At the r²SCAN+SOC level, NiPt2Ag (space group R-3m) shows a net spin magnetization of 0.26 T.

At the r2SCAN meta-GGA level, rhombohedral AuSn2P (space group R-3m, rhombohedral) shows a bulk modulus of 78 GPa.

At the DFT (PBEsol) level, BaAl2O4 (space group C2) shows a lowest Γ-point phonon frequency excluding acoustic modes (imaginary reported as negative) of 42.70 cm^-1, a ⟨ε∞⟩ of 3.073 and a directionally averaged long-wavelength refractive index of 1.753. In the lab, BaAl2O4 (P63) shows a refractive index of 1.683 (at 589 nm).

At the r²SCAN+rVV10 level, orthorhombic CsCeCdSe3 (space group Cmcm, orthorhombic) shows a distance to the convex hull of 0.0 meV/atom, an E_coh of 4.04 eV/atom and a volumetric mass density of 5.24 g/cc. Experiment gives CsCeCdSe3 (Cmcm) a density of 5.233 g/cm³ (orthorhombic, 153 K, calculated from X-ray cell).

According to r²SCAN+SOC, hexagonal sodium diselenide (Na2Se2) (space group P63/mmc, hexagonal) (remark: The undoped crystal's own electrons and holes change the coefficient by 10 μV/K or more up to 10¹⁸ per cm³ at 600 K and up to 10¹⁹ at 900 K, and the second set's often at heavier doping and lower temperature too. Those values, of which some even have their sign reversed, hang on the gap, and on giving electrons and holes the same relaxation time. r2SCAN usually makes a gap too narrow. HSE06 gives these bands a gap of 1.27 eV) has a Sa (undoped, 600 K) of -376 uV/K, a Sa (undoped, 900 K) of -268 uV/K and a thermopower S (undoped, c direction, 600 K) of -337 uV/K.

At the r2SCAN meta-GGA level, La5Ir2Pt2 (space group Cmce) shows a mean formation energy of a set of vacancies of 0.91 eV.

At the r2SCAN meta-GGA level, tetragonal Ca2InAl (space group P4/mmm, tetragonal) shows an unscreened intraband plasma energy of 6.14 eV, a first (lowest) plasmon energy of 11.61 eV, a −Re(ε)/Im(ε) at a wavelength of 633 nm of 0.54, a solar absorptivity of the opaque material of 35 %, a T_lum (film thickness 10 nm) of 31 % and a spectral width of the hyperbolic regime of 0.00 eV.

At the r2SCAN meta-GGA level, tetragonal MoPt9Cu2 (space group P4/mmm, tetragonal) shows a 4d orbital population per Mo atom (occupied states) of 5.1, a DOS-weighted average of E − EF over occupied Mo 4d states of -3.55 eV, a 5d orbital population per Pt atom (occupied states) of 8.9, a DOS-weighted average of E − EF over occupied Pt 5d states of -3.63 eV, a 3d orbital population per Cu atom (occupied states) of 9.7 and a DOS-weighted average of E − EF over occupied Cu 3d states of -2.13 eV.